DFT results

When Sr2MgH2S2 (space group I4/mmm, #139) is calculated with DFT-HSE06, the unit cell volume is 267.5 Å³, the number of formula units Z is 2 and the volume per atom is 19.11 Å³.